Computed values

According to PET-OMAD-S (machine-learned potential), SrCd2O3 (P-3m1, No. 164) has a unit cell volume of 84.26 Å³ and a number of atoms in the cell of 6.